Calculated properties

Yb2Co2SiC in Immm, no. 71 by DFT-r2SCAN -> field gradient Vzz (Co) 5.23 ×10²¹ V/m², field gradient's asymmetry (Co) 0.75, quadrupole coupling size (Co) 53.2 MHz, highest NQR line (Co) 10.7 MHz, field gradient Vzz (Si) -6.04 ×10²¹ V/m², field gradient's asymmetry (Si) 0.86